First-principles data

Task: estimate the GGA-PBEsol result for InAlPAs (space group R3m, rhombohedral) (remark: without LO-TO splitting).
Answer: ω_max(Γ) 414 1/cm

Q: What does SevenNet-l3i5 (machine-learned potential) give for Zr4FeAl2O (space group P-3m1, trigonal) (remark: without LO-TO splitting)?
A: The ω_max(Γ) is 492 1/cm.

Task: estimate the SevenNet-0+D3(BJ) (machine-learned potential) result for WSTe (space group R3m, rhombohedral) ((0001) in-plane biaxial strain of +1%) (remark: without LO-TO splitting).
Answer: ω_max(Γ) 342 1/cm

Task: estimate the WC result for PtIn2 (space group Fm-3m) (+1.5% uniaxial strain along [110]) (remark: without LO-TO splitting).
Answer: ω_max(Γ) 139 1/cm

Task: estimate the PET-MAD-S 1.6 (machine-learned potential) result for Hf2ZrTi3N6 (space group C2/m) (-1.6% uniaxial strain along [100]) (remark: without LO-TO splitting).
Answer: ω_max(Γ) 556 1/cm

Task: estimate the GGA-PBEsol result for In3Ga2P2Sb3 (space group R3m, rhombohedral) (remark: without LO-TO splitting).
Answer: ω_max(Γ) 311 1/cm

Q: What does PET-OMat-S (machine-learned potential) give for SmYCo (space group Immm, orthorhombic) (remark: without LO-TO splitting)?
A: The ω_max(Γ) is 196 1/cm.

Q: What does SevenNet-l3i5 (machine-learned potential) give for In5N4P (space group R3m, rhombohedral) (at 5 gigapascals) (remark: without LO-TO splitting)?
A: The ω_max(Γ) is 561 1/cm.

Q: What does r2SCAN meta-GGA give for NaBC (space group P63/mmc, hexagonal) ((0001) in-plane biaxial strain of +1.5%) (remark: without LO-TO splitting)?
A: The ω_max(Γ) is 1005 1/cm.

Q: What does N12 give for Mg2Cd4TeSSe4 (space group C2/m, monoclinic) ((001) in-plane biaxial strain of -1.5%) (remark: without LO-TO splitting)?
A: The ω_max(Γ) is 236 1/cm.

Q: What does SevenNet-0 (machine-learned potential) give for LaPtAs (space group I41md, tetragonal) ((110) in-plane biaxial strain of +3%) (remark: without LO-TO splitting)?
A: The ω_max(Γ) is 166 1/cm.

Q: What does DFT-LDA give for LuBiO2I2 (space group P4mm, tetragonal) (remark: without LO-TO splitting)?
A: The ω_max(Γ) is 489 1/cm.

Q: What does MACE-MPA-0 (machine-learned potential) give for HfNbP2 (space group R3m, rhombohedral) (remark: without LO-TO splitting)?
A: The ω_max(Γ) is 304 1/cm.

Task: estimate the GGA-PBEsol result for MgCu5 (space group P-62m, hexagonal) (remark: without LO-TO splitting).
Answer: ω_max(Γ) 313 1/cm

Task: estimate the PET-OMat-S (machine-learned potential) result for In4Al3Sb7 (space group R3m, rhombohedral) (ordered R3m structure with 29% unlike-atom pairs) (remark: without LO-TO splitting).
Answer: ω_max(Γ) 302 1/cm

Task: estimate the PBEsol+D3(BJ) result for CsLi2As (space group R-3m, rhombohedral) (remark: without LO-TO splitting).
Answer: ω_max(Γ) 474 1/cm

Q: What does r2SCAN meta-GGA give for Ga2AlN3 (space group C2221, orthorhombic) (remark: without LO-TO splitting)?
A: The ω_max(Γ) is 756 1/cm.

Task: estimate the MACE-MPA-0 (machine-learned potential) result for Ru2Ni (space group I4/mmm, tetragonal) (remark: without LO-TO splitting).
Answer: ω_max(Γ) 216 1/cm

Q: What does DFT-LDA give for H2As2ZrO6 (space group P-3m1, trigonal) (lattice parameters set to H2P2ZrO6 values) (remark: without LO-TO splitting)?
A: The ω_max(Γ) is 2263 1/cm.

Task: estimate the GGA-PBEsol result for TiNbSi (space group P-62m, hexagonal) (remark: without LO-TO splitting).
Answer: ω_max(Γ) 488 1/cm

Q: What does PET-MAD-S 1.6 (machine-learned potential) give for Mg4Cd2STe5 (space group P3m1) (remark: without LO-TO splitting)?
A: The ω_max(Γ) is 272 1/cm.

Task: estimate the r2SCAN meta-GGA result for ScSnNbO6 (space group P42nm, tetragonal) (remark: without LO-TO splitting).
Answer: ω_max(Γ) 806 1/cm

Q: What does MACE-MPA-0 (machine-learned potential) give for Cu3BiO4 (space group I-42m, tetragonal) (remark: without LO-TO splitting)?
A: The ω_max(Γ) is 463 1/cm.

Q: What does r2SCAN+U give for AgMnPdO4 (space group Imma, orthorhombic) (remark: without LO-TO splitting)?
A: The ω_max(Γ) is 593 1/cm.